r²SCAN+U gives bismuth manganite (space group Cc) a unit cell volume of 248.4 Å³ and a number of formula units Z of 4.

r2SCAN gives Cu5Al3 (space group Cmmm) a unit cell volume (16 atoms) of 199.5 Å³.

PBE predicts that CSi2 (space group P3m1) has a unit cell volume (6 atoms) of 77.25 Å³ and a volume per atom of 12.87 Å³.

r²SCAN+rVV10 predicts that CsRbNpCl6 (space group P-31c) has a unit cell volume of 634.9 Å³ and a number of atoms in the cell of 18.